According to r²SCAN, CaCd2O3 in Cmcm has a total magnetic moment per atom of 0.00 μB per atom.